First-principles data

According to r²SCAN, HfIrGa2 (Cmcm, No. 63) has a width of hyperbolic range of 0.00 eV and a mean interband ε2 from 800 to 2500 nm of 24.

At the r²SCAN level, LaPtIn2 (Cmcm, No. 63) shows a width of hyperbolic range of 0.00 eV and a mean interband ε2 from 800 to 2500 nm of 26.

According to r²SCAN, NdCo2Si2 (I4/mmm, No. 139) has a width of hyperbolic range of 0.00 eV and a mean interband ε2 from 800 to 2500 nm of 26.

At the r²SCAN level, Ba2MgAu (Amm2, No. 38) shows a width of hyperbolic range of 0.00 eV and a mean interband ε2 from 800 to 2500 nm of 39.

At the r²SCAN level, Ni2ZnGa (P4/mmm) shows a width of hyperbolic range of 0.00 eV and a mean interband ε2 from 800 to 2500 nm of 13.

According to r²SCAN, Y2PdAu3Ge4 (P-4m2, No. 115) has a width of hyperbolic range of 0.00 eV and a mean interband ε2 from 800 to 2500 nm of 34.

According to r²SCAN, La3Au4Zn7 (C2/m, No. 12) has a width of hyperbolic range of 0.00 eV and a mean interband ε2 from 800 to 2500 nm of 52.

At the r²SCAN level, Ag2AuZn5 (I4/mmm, No. 139) shows a width of hyperbolic range of 0.00 eV and a mean interband ε2 from 800 to 2500 nm of 14.

At the r²SCAN level, SrPd5Sb3 (Cmcm, No. 63) shows a width of hyperbolic range of 0.00 eV and a mean interband ε2 from 800 to 2500 nm of 39.

At the r²SCAN level, La2MgRh3Ga4 (P-4m2, No. 115) shows a width of hyperbolic range of 0.00 eV and a mean interband ε2 from 800 to 2500 nm of 43.

At the r²SCAN level, Zr4Ni (P-1, No. 2) shows a width of hyperbolic range of 0.00 eV and a mean interband ε2 from 800 to 2500 nm of 57.

According to r²SCAN, La3Cu2In7 (R-3m, No. 166) has a width of hyperbolic range of 0.00 eV and a mean interband ε2 from 800 to 2500 nm of 39.

According to r²SCAN, Ba3Ag3In8 (Immm, No. 71) has a width of hyperbolic range of 0.00 eV and a mean interband ε2 from 800 to 2500 nm of 37.

At the r²SCAN level, Ca3Pd2Zn4 (C2/m, No. 12) shows a width of hyperbolic range of 0.00 eV and a mean interband ε2 from 800 to 2500 nm of 33.

At the r²SCAN level, Nb12Zn3Sn (Pmmm) shows a width of hyperbolic range of 0.00 eV and a mean interband ε2 from 800 to 2500 nm of 56.

According to r²SCAN, Sr2PdPt3Sb4 (P-4m2) has a width of hyperbolic range of 0.00 eV and a mean interband ε2 from 800 to 2500 nm of 30.

At the r²SCAN level, Mg2Pd4InSb (R-3m, No. 166) shows a width of hyperbolic range of 0.00 eV and a mean interband ε2 from 800 to 2500 nm of 22.

According to r²SCAN, Cu2AuInS4 (I-42m, No. 121) has a width of hyperbolic range of 0.00 eV and a mean interband ε2 from 800 to 2500 nm of 13.

According to r²SCAN, Ni2Ga2Ge (P-3m1, No. 164) has a width of hyperbolic range of 0.00 eV and a mean interband ε2 from 800 to 2500 nm of 26.

According to r²SCAN, YMg4Ir (Pmma) has a width of hyperbolic range of 0.00 eV and a mean interband ε2 from 800 to 2500 nm of 44.

At the r²SCAN level, pentacopper silicide (Cu5Si) (Amm2, No. 38) shows a width of hyperbolic range of 0.00 eV and a mean interband ε2 from 800 to 2500 nm of 44.

According to r²SCAN, Sr2Pt4ZnSb3 (P-4m2) has a width of hyperbolic range of 0.00 eV and a mean interband ε2 from 800 to 2500 nm of 21.

At the r²SCAN level, TaNb4V (P-3m1, No. 164) shows a width of hyperbolic range of 0.00 eV and a mean interband ε2 from 800 to 2500 nm of 63.

At the r²SCAN level, VCrIr2 (P4/mmm, No. 123) shows a width of hyperbolic range of 0.00 eV and a mean interband ε2 from 800 to 2500 nm of 66.